Computed values

compound  symmetry  functional  mean Bader charge (Sr) [e]  mean Bader charge (Ge) [e]  mean Bader charge (Se) [e]
Sr₂GeSe₃  C2/c  r2SCAN+rVV10  1.49  0.75  -1.24